r²SCAN+rVV10 predicts that monoclinic Bi$_{4}$Cu$_{3}$ThLaBa in Cc, #9 has a D$_{calc}$ of 9.86 g/cm3, an energy above the convex hull of competing phases of 46 meV/atom and an atomisation energy per atom of 4.19 eV per atom.
r²SCAN predicts that cubic AlMg$_{3}$ in Pm-3m, #221 has a D$_{calc}$ of 2.01 g/cm3, an energy above the convex hull of competing phases of 24 meV/atom, an atomisation energy per atom of 2.17 eV per atom and a Fermi-level density of states of 0.37 per eV per atom.